compound  space group  system  expt.  functional  result
HgCs2F4  I4/mmm  -  -  r2SCAN+rVV10  density ρ 5.91 g/cc; formation energy with respect to competing phases -5 meV/atom; cohesive energy of the solid 3.29 eV per atom
AlLaS3  Cmcm  ISPIN = 1  -  PBE  density ρ 4.25 g/cc; cohesive energy of the solid 4.97 eV per atom
ThPbF6  I4_1/amd  -  -  r2SCAN+rVV10  density ρ 6.84 g/cc; cohesive energy of the solid 5.57 eV per atom
InNiY  P-62m  -  -  BEEF-vdW  density ρ 7.02 g/cc; DOS(EF) 0.88 per eV per atom
OH2I2  P2_1  -  -  r2SCAN+D4  density ρ 3.85 g/cc
K2S3  Cmc2_1  -  density 2.12 g/cm³ (directly measured, not X-ray density)  r²SCAN  density ρ 2.12 g/cc; cohesive energy of the solid 3.07 eV per atom
ordered NiSe0.5S0.5  P-6m2  -  -  r²SCAN  density ρ 6.28 g/cc; formation energy with respect to competing phases 14 meV/atom; cohesive energy of the solid 4.10 eV per atom
Mn2MgAs2  P4_2/nmc  -  -  r2SCAN+rVV10  density ρ 4.40 g/cc; cohesive energy of the solid 3.51 eV per atom
RuPo2  Pnnm  -  -  r2SCAN+rVV10  density ρ 11.22 g/cc; formation energy with respect to competing phases -45 meV/atom; cohesive energy of the solid 3.92 eV per atom
Cu2Ge4SiSe7  Imm2  -  -  r²SCAN  density ρ 5.13 g/cc; formation energy with respect to competing phases 98 meV/atom; cohesive energy of the solid 3.48 eV per atom
Mg4S5O18  P-1  -  -  r2SCAN+rVV10  density ρ 2.95 g/cc; cohesive energy of the solid 4.76 eV per atom
GeP  Fm-3m  -  GeP (tetragonal high-pressure phase (distorted NaCl), quenched, I4mm): density 4.9 g/cm³ (X-ray density)  r2SCAN+D4  density ρ 5.11 g/cc; formation energy with respect to competing phases 149 meV/atom; DOS(EF) 0.26 per eV per atom
ZnBeCu2  P4/mmm  -  -  PBE  density ρ 7.36 g/cc; formation energy with respect to competing phases 11 meV/atom; cohesive energy of the solid 3.07 eV per atom; DOS(EF) 0.25 per eV per atom
Hf3Na2BS4  R-3m  -  -  r²SCAN  density ρ 6.57 g/cc; cohesive energy of the solid 5.46 eV per atom; DOS(EF) 0.21 per eV per atom
TlGeI3  R3m  -  -  optB86b-vdW  density ρ 5.30 g/cc; formation energy with respect to competing phases 86 meV/atom
KMnSe2O8  P-1  -  -  r²SCAN  density ρ 3.56 g/cc; formation energy with respect to competing phases 33 meV/atom; cohesive energy of the solid 3.88 eV per atom
Sb3AsO6  P-1  -  -  r2SCAN+rVV10  density ρ 5.35 g/cc; formation energy with respect to competing phases 18 meV/atom; cohesive energy of the solid 4.26 eV per atom
K2P4O11  C2  -  -  r²SCAN  density ρ 2.31 g/cc; formation energy with respect to competing phases 3 meV/atom; cohesive energy of the solid 5.05 eV per atom
ScZr2Te6  P-31m  -  -  PBE  density ρ 5.77 g/cc; formation energy with respect to competing phases 26 meV/atom; cohesive energy of the solid 4.36 eV per atom; DOS(EF) 0.28 per eV per atom
NbNa3O4  Fmm2  -  NbNa3O4 (monoclinic, C2/m): density 3.84 g/cm³  r²SCAN  density ρ 3.60 g/cc; formation energy with respect to competing phases 86 meV/atom; cohesive energy of the solid 4.98 eV per atom
Cd2Sr3As4  C2/m  -  -  r2SCAN+rVV10  density ρ 5.50 g/cc; formation energy with respect to competing phases 9 meV/atom; cohesive energy of the solid 3.31 eV per atom; DOS(EF) 0.09 per eV per atom
ReOs2O6  P4_2/mnm  -  -  PBEsol  density ρ 11.46 g/cc; DOS(EF) 0.39 per eV per atom
BiBa3Br3  Pm-3m  -  -  r2SCAN+rVV10  density ρ 4.58 g/cc; formation energy with respect to competing phases 89 meV/atom; cohesive energy of the solid 3.96 eV per atom
NbMg3ON3  Cm  -  -  r2SCAN+rVV10  density ρ 4.57 g/cc; cohesive energy of the solid 5.36 eV per atom